DFT results

double perovskite ScBa$_{2}$SbO$_{6}$, hydrogen interstitial (H$_\text{i}$) by HSE06 => (+1/-1) transition level above the valence band 4.13 eV, (+1/-1) transition level below the conduction band 1.22 eV
CaSiN2 (Pbca) by r²SCAN => maximum phonon frequency 1033 1/cm, zone-center wavenumber ν$_{LO}$ of the highest longitudinal mode 1033 1/cm, average phonon frequency 469 1/cm, θ$_{D}$ (from mean phonon frequency) 899 K, widest gap in the phonon density of states 83 1/cm, zero-point vibrational energy 87.2 meV/atom
SnCaBa (No. 62), T = 600 K by r²SCAN => phonon frequency below which 50% of the heat is carried 34 1/cm, phonon frequency below which 90% of the heat is carried 70 1/cm
KTaF$_{6}$ (potassium hexafluorotantalate) (No. 132) by MGGAC => calculated minimum vertical band gap 7.165 eV
La2SiO5 (C2/c) by r²SCAN => Si-site V$_{zz}$ -1.17 ×10²¹ V/m², EFG asymmetry parameter η at the Si site 0.80
SrZn2Sn2 (P21/m), (100) surface, 4.7 Å film by HSEsol (remark: doubtful: it includes the strain energy of another functional's geometry) => E$_{surf}$ 0.71 J/m²
R32 Ni3Se2(11-20) on Pca21 HfO2(110), fit 2 by r2SCAN+rVV10 (remark: this method failed a lab check: work of separation) => ideal work of separation 1.86 J/m²
SnZn$_{2}$Sr$_{5}$ (No. 140) by r²SCAN => total spin moment M$_{spin}$ with spin–orbit coupling (SOC) 0.89 μB per formula unit
C$_{13}$H$_{13}$BrN$_{2}$O$_{2}$ (No. 4) by r2SCAN+rVV10 => C 2p PDOS per atom integrated over occupied states 2.7, VBM-referenced center of mass of the occupied C 2p partial DOS -5.37 eV, H 1s PDOS per atom integrated over occupied states 0.7, VBM-referenced center of mass of the occupied H 1s partial DOS -5.90 eV, O 2p PDOS per atom integrated over occupied states 4.4, VBM-referenced center of mass of the occupied O 2p partial DOS -4.47 eV
Mn2InC (P63/mmc) by r²SCAN => elastic stiffness C11 272 GPa, elastic stiffness C12 70.8 GPa, elastic stiffness C13 73.0 GPa, elastic stiffness C33 246 GPa, elastic stiffness C44 81.7 GPa
GaHf$_{4}$C$_{2}$As (No. 187) by r²SCAN => ε$_{1}$ at 633 nm 1.5, absorptive part ε$_{2}$ of the complex permittivity for 633 nm light 15
Pb$_{5}$AuSc (No. 123) by PET-OMAD-S (machine-learned potential) (remark: without LO-TO splitting) => top zone-centre optical mode 103 1/cm
RhLiRb$_{2}$F$_{6}$ (No. 225) by r²SCAN => E$_{hull}$ 0.0 meV/atom, atomization energy per atom 4.04 eV atom⁻¹, volumetric mass density 4.73 g/cm^3
RbCoCl3 (P63/mmc) by r2SCAN+U+rVV10 => elastic stiffness C11 43.6 GPa, elastic stiffness C12 15.2 GPa, elastic stiffness C13 8.7 GPa, elastic stiffness C33 63.8 GPa, elastic stiffness C44 2.2 GPa
HfZrO$_{4}$ (HZO) (No. 115), missing zirconium atom (V$_\text{Zr}$) by r2SCAN with HSE06 band edges => number of unpaired spins in charge state +4 0.00, number of unpaired spins in charge state +3 1, number of unpaired spins in charge state +2 0.00, number of unpaired spins in charge state +1 1, number of unpaired spins in charge state -1 1
CaLaNS (R3m) by r²SCAN => high-frequency dielectric constant ε$_{∞}$ 6.18, ε$_{ion}$ 15.8, refractive index 2.49, birefringence Δn 0.118, electronic zero-frequency reflectivity R(0) 0.182, electronic polarizability α$_{e}$ 12.6 Å³ per formula unit